Simulation summary

r2SCAN meta-GGA predicts that D019 Ti3In has an average interband ε_2 from 800 to 2500 nm of 46.6, an average 700–1350 nm optical absorption per particle volume for a small spherical nanoparticle in water of 5.7 μm² per μm³ and an average 400–700 nm optical absorption per particle volume for a small spherical nanoparticle in water of 14.9 μm² per μm³.